Formula  Space group  Theory  Remark  Result
AlFeMgO4  Imma  HSE  not the ground state  unit-cell volume 275.9 Å³; number of formula units Z 4
Ti2NbC2N  P3m1  vdW-DF3-opt2  -  unit-cell volume (6 atoms) 61.63 Å³; volume per atom 10.27 Å³
TmIn2Sn  P4/mmm  r²SCAN  -  unit-cell volume (4 atoms) 97.84 Å³
ZnBa2B6O12  R-3  SevenNet-0 (machine-learned potential)  -  unit-cell volume (hexagonal axes, 63 atoms) 759.1 Å³; volume per atom 12.05 Å³
Th2Ce3O10  C2/m  r2SCAN+U  -  unit-cell volume 417.6 Å³; number of atoms in the cell 30; volume per atom 13.92 Å³
ordered ZnSe0.5Te0.5  R-3m  GGA-PBEsol  -  unit-cell volume (hexagonal axes) 244.9 Å³; number of atoms in the cell 12; volume per atom 20.41 Å³
Al  Im-3m  GGA-PBEsol  -  unit-cell volume (2 atoms) 33.18 Å³; volume per atom 16.59 Å³
ordered Ga0.5Al0.5P  I-42d  r2SCAN+D3(BJ)  -  unit-cell volume 322.5 Å³; number of atoms in the cell 16
ordered PdSb0.25As0.75  P-6m2  GGA-PBEsol  -  unit-cell volume (8 atoms) 143.0 Å³
ZnBeS2  R3m  GGA-PBEsol  -  unit-cell volume (hexagonal axes, Z = 3) 199.9 Å³; volume per atom 16.66 Å³
AlTaOs2  P-3m1  r²SCAN  -  unit-cell volume 355.9 Å³; number of atoms in the cell 24
Al2InBaGe  Imm2  GGA-PBEsol  -  unit-cell volume 242.3 Å³; number of formula units Z 2; volume per atom 24.23 Å³
Y3CoAl3Si2  P-62m  WC  -  unit-cell volume 165.5 Å³; number of formula units Z 1
AlCuPt2  P4/mmm  HSE12  -  unit-cell volume 54.89 Å³; number of atoms in the cell 4
Mo2TiHfSi4  C2/m  PET-OMAD-S (machine-learned potential)  -  unit-cell volume 242.3 Å³; number of formula units Z 2
GeSe  I4/m  rVV10  -  unit-cell volume (Z = 8) 466.7 Å³
Pt9Pd2Ru  P4/mmm  r²SCAN  -  unit-cell volume (12 atoms) 181.3 Å³
V2InNa3O8  C2/m  r²SCAN  -  unit-cell volume 370.2 Å³; number of formula units Z 2; volume per atom 13.22 Å³
kesterite ZnAg2SiSe4  -  PET-OMAD-S (machine-learned potential)  -  unit-cell volume 375.8 Å³; number of formula units Z 2
Ru4Mo3V  P-6m2  OFR2  -  unit-cell volume (Z = 1) 113.4 Å³
BeZnTe2  P-4m2  r2SCAN+rVV10  -  unit-cell volume 101.2 Å³; number of atoms in the cell 4; volume per atom 25.30 Å³
Cs3Pb2CuCl9  C2/m  r2SCAN+U+rVV10  -  unit-cell volume (Z = 2) 931.2 Å³; volume per atom 31.04 Å³
AgPrBr4  P3  r2SCAN+rVV10  -  unit-cell volume (18 atoms) 482.2 Å³
C5H10PN  Cm  r2SCAN+D4  -  unit-cell volume (Z = 2) 341.0 Å³